Computed values

Formula	Space group	Method	Formation energy from the elements [eV atom⁻¹]
Ca2N3V	Cmce	r2SCAN	-1.41
Al3As3BeTe	Pmn2_1	HSEsol	-0.54
BeHg4S2Se3	Imm2	PET-OMat-S (machine-learned potential)	-0.25
AlGa2Ni6	C2/m	r2SCAN	-0.28
Bi2As2STe5	R3m	BEEF-vdW	-0.11
HfZrBr8	P2	r2SCAN+D3(BJ)-ATM	-1.81
Ag2HgGeTeSe3	Cm	r2SCAN	-0.21
CeK2O8P2	I4_1/amd	vdW-DF3-opt2	-2.70
Li3PaSe4	P2/c	r2SCAN	-1.52
GdCuPb	P63/mmc	r2SCAN	-0.43
As3N4O4Sb	P1	HSE06	-0.13
NiRu2Al3	P4/mmm	r2SCAN	-0.73